r2SCAN+rVV10 with HSE06 band edges gives the cubic ZrN(100)/cubic SrO(100) interface (remark: this method failed a lab check: a barrier's change between two metals on one substrate) an electron barrier of 0.593 eV and a hole barrier of 4.18 eV.
r2SCAN meta-GGA predicts that Ag2 Hf1 O6 Te1 [#225] has a gap slope with pressure of 21.9 meV/GPa, a calculated gap slope with log volume of -4.23 eV, a calculated least direct gap slope with log volume of -5.54 eV and a hydrostatic bulk modulus of 193 GPa.
r2SCAN meta-GGA gives Ag1 Ba1 In2 Mg4 [#166] a mean Bader charge (Ba) of 1.10 e, a mean Bader charge (Mg) of 1.30 e, a mean Bader charge (Ag) of -2.07 e and a mean Bader charge (In) of -2.11 e.
r2SCAN+U gives RbFeTeO6 [P312] a site moments (Fe) of 2.77 μB.
r2SCANh gives Sr4As2O [I4/mmm] an electronic permittivity of 6.39, a lowest optical vibration at Γ of 54 cm⁻¹ and a highest vibration at Γ, with the longitudinal shift of 400 cm⁻¹.
r2SCAN with spin–orbit coupling predicts that Ba1 Ca1 Mg1 Te3 [#63] has a undoped Seebeck coefficient (900 K) of -360 μV/K.
r2SCAN with HSE06 band edges predicts that N incorporated on the O sublattice (N_O) in Bi3 In1 Mo2 O12 [#15] (site 8f at 0.09 0.48 0.09, in the growth that favours it most) has a formation energy with Fermi level at valence band top (charge +2) of 0.64 eV, a formation energy with Fermi level at valence band top (charge 0) of 3.56 eV and a formation energy with Fermi level at valence band top (charge -1) of 4.68 eV.
r2SCAN meta-GGA predicts that Co4 Fe1 Pb1 Y12 [#71] has a magnetic moment of 0.00 μB/atom.
r2SCAN meta-GGA gives Al3 Fe1 Rh2 [#123] a formation energy of -0.84 eV/atom.
r2SCAN meta-GGA gives ZrF4 [C2/c] an electron density of states mass of 1.4 m_e, an effective density of conduction states at 300 K of 4.1e+19 per cm³, a distance to the next conduction band of 0.81 eV, a hole mass of 6.4 m_e, a hole density of states mass of 8.6 m_e and an effective density of valence states at 300 K of 6.3e+20 per cm³.
r2SCAN+D3(BJ) predicts that Cl4 Cs1 Li3 [#65] has a highest zone-centre vibration of the computed cell of 318.5 cm⁻¹.
r2SCAN meta-GGA gives Al4 Cd1 O7 [#15] an energy above hull of 20 meV/atom, a cohesive energy of 5.89 eV/atom and a density of 3.78 g/cm³.
r2SCAN meta-GGA gives alpha-lithium nitride a field gradient Vzz (N) of 1.24 ×10²¹ V/m², a field gradient's asymmetry (N) of 0.00, a quadrupole coupling size (N) of 0.610 MHz and a highest NQR line (N) of 0.458 MHz.
r2SCAN+rVV10 gives P63/mmc Re(0001) on Fm-3m Li2Se(111) a shortest distance across of 2.59 Å and an interface dipole of 2.77 eV.
r2SCAN with HSE06 band edges gives interstitial Bi in tetragonal scheelite BiVO4 [I41/a] (in the growth that favours it most) a formation energy with Fermi level at valence band top (charge +3) of -2.87 eV and a formation energy with Fermi level at valence band top (charge +2) of -0.31 eV.
r2SCAN meta-GGA gives Ni5 Rh1 Sc6 [#65] a shear modulus of 49.2 GPa, a Young's modulus of 130 GPa, a Poisson ratio of 0.32, a density of 5.84 g/cm³, a hydrostatic bulk modulus of 121 GPa and a universal anisotropy index of 0.03.
r2SCAN+rVV10 predicts that C11H9F3N2O3 [#2] has an electron effective mass of 9.70 m_e.
r2SCAN with spin–orbit coupling predicts that conduction-band electrons in Ge2 Se1 Te1 [#160] (remark: The undoped crystal's own electrons and holes change the coefficient by 10 μV/K or more up to 10¹⁸ per cm³ at 300 K, up to 10¹⁹ at 600 K and up to 10²⁰ at 900 K, and the second set's often at heavier doping and lower temperature too. Those values hang on the gap, and on giving electrons and holes the same relaxation time. r2SCAN usually makes a gap too narrow. HSE06 gives these bands a gap of 0.30 eV) has a highest power factor over relaxation time (300 K) of 14 ×10¹⁰ W/(m K² s), a highest power factor over relaxation time (600 K) of 40 ×10¹⁰ W/(m K² s) and a highest power factor over relaxation time (900 K) of 75 ×10¹⁰ W/(m K² s).
r2SCAN meta-GGA predicts that MgPdIn4 [I4/mcm] has a mean Bader basin volume (Mg) of 6.9 Å³, a mean Bader basin volume (Pd) of 23.7 Å³ and a mean Bader basin volume (In) of 25.7 Å³.
HSE06 hybrid DFT gives As1 Ba1 Br1 Ca1 [#166] an electron effective mass of 0.62 m_e.
r2SCAN meta-GGA predicts that As3 S1 Sc8 Se4 [#166] has a reflectance (450 nm) of 28 %, a reflectance (550 nm) of 23 %, a reflectance (633 nm) of 20 % and a reflectance (650 nm) of 20 %.
r2SCAN meta-GGA predicts that low-temperature monoclinic BaBiO3 [P21/c] (at 300 K) has a frequency below which heat is carried (50%) of 90 cm-1 and a frequency below which heat is carried (90%) of 395 cm-1.
PET-OMat-S (machine-learned potential) gives La2 Pt3 Rh1 Sn4 [#115] (at 2 GPa) a volume of 22.4 Å³/atom.
r2SCAN+rVV10 with HSE06 band edges gives the hexagonal Zr2N2S(0001)/tetragonal ZrO2(101) heterointerface a valence offset (film less substrate) of 2.12 eV and a conduction offset (film less substrate) of -2.14 eV.